We ran r2SCAN meta-GGA on BaCaRh4In2 (space group P2/m) (+2.4% biaxial strain in the (001) plane) and found that its largest In–ligand distance in the first coordination shell is 2.723 Å and its ε_⊥ (normal to the (001) plane) is -2.114 %.